Simulation summary

With derived from AMSET without the carriers' screening of phonons (r2SCAN's bands fitted to HSE06's, with spin-orbit coupling), and from the phonons' Boltzmann equation (r2SCAN+rVV10), we obtain for Cd3Te2Se [Imm2] (temperature: 600, bands: hse06, carriers: holes, doping: 19) a peak p-type ZT at 600 K with the lattice thermal conductivity scaled from 300 K of 0.292.
With derived from AMSET without the carriers' screening of phonons (r2SCAN's bands fitted to HSE06's, with spin-orbit coupling), and from the phonons' Boltzmann equation (r2SCAN), we obtain for hexagonal CuCaAs [P6₃/mmc] a peak p-type ZT at 600 K with the lattice thermal conductivity scaled from 300 K of 0.264.